First-principles data

When monoclinic GeO2 [P21] is calculated with DFT-r2SCAN, the unit cell volume is 195.2 Å³, the number of formula units Z is 4 and the volume per atom is 16.27 Å³.
We ran DFT-PBE on trigonal Al2NP [P3m1] and found that its volume of the unit cell is 122.2 Å³ and its number of atoms in the cell is 8.
When trigonal ScGe2SbS5 [P3m1] is calculated with rev-vdW-DF2, the volume of the unit cell is 192.2 Å³ and the number of atoms in the cell is 9.
When Ag2Sn2C3 [R3m] is calculated with DFT-PBEsol, the conventional cell volume (hexagonal axes, 21 atoms) is 325.0 Å³.
We ran DFT-PBEsol on monoclinic Fe2YLaCSi2 [Cm] and found that its cell volume is 223.5 Å³ and its number of formula units Z is 2.
We ran r2SCAN+rVV10 on elpasolite LaNaCs2Br6 [Fm-3m] and found that its volume of the unit cell is 1507 Å³ and its number of formula units Z is 4.
We ran DFT-PBE on Ti3W3SiGe2 [P-62m] and found that its unit-cell volume is 140.8 Å³, its number of atoms in the cell is 9 and its volume per atom is 15.64 Å³.
We ran DFT-r2SCAN on orthorhombic MoW2VC4 [Pmm2] and found that its unit-cell volume is 80.94 Å³ and its number of atoms in the cell is 8.
We ran DFT-r2SCAN on orthorhombic In2Zr5Sc [Pbam] and found that its cell volume (16 atoms) is 357.0 Å³.
When orthorhombic W3VSe8 [Pmm2] is calculated with rev-vdW-DF2, the unit cell volume is 244.6 Å³ and the number of formula units Z is 1.
When orthorhombic Pt2NbMg [Cmmm] is calculated with SevenNet-l3i5 (machine-learned potential), the volume of the unit cell is 132.9 Å³ and the number of atoms in the cell is 8.
We ran DFT-r2SCAN on monoclinic Mo2Ho2C3 [C2/m] and found that its unit-cell volume (Z = 2) is 204.5 Å³.